At the PBE level, IrAl3 in C2/m shows a unit cell volume (Z = 2) of 118.1 Å³. At the BEEF-vdW level, La4InSnGe4 in P4/m shows a unit cell volume of 270.1 Å³ and a number of atoms in the cell of 10.